AgNiTe [F-43m, No. 216] was studied in HSE, where its density of states within about 0.2 eV of the Fermi energy equals 0.458 states/eV per atom and its average band velocity magnitude at EF equals 7.063 10⁵ m/s.
Within r²SCAN, Ni₂B [I4/mcm, No. 140] (biaxially strained by +2% in the (001) plane) is found to have a unit-cell parameter a of 5.026 Å, a c-axis lattice parameter of 4.138 Å, a mass density of 8.146 g/cm^3, a ⟨dNN⟩ of 2.115 Å, a shortest bond length from B to its first coordination sphere of 2.069 Å and a longest B–neighbour distance in the first coordination sphere of 2.138 Å. As measured, unstrained Ni2B (CuAl2 type, I4/mcm) has a = 4.993, c = 4.249 Å. As measured, unstrained Ni2B (I4/mcm) has a density of 7.9 g/cm³ (298 K).
Within HSE, β-CdTeO₃ is found to have a calculated bandgap of 3.9 eV. Measurements on CdTeO3 (phase not stated) find a band gap of 3.9 eV (direct).
RbNaNb2Se4 [P-3m1] was studied in HSE, where its HSE06 Fermi surface complexity factor for electrons equals 9.1, its effective mass m* of electrons along the axis of smallest mass from the HSE06 hybrid functional equals 0.50 m_0, its HSE06 electron effective mass along the heaviest direction equals 1.37 m_0, its HSE06 minimum direct CB1–CB2 splitting near the CBM equals 0.03 eV, its assured electron complexity factor (HSE06) equals 9.1 and its assured electron density-of-states effective mass (HSE06) equals 3.79 m_0.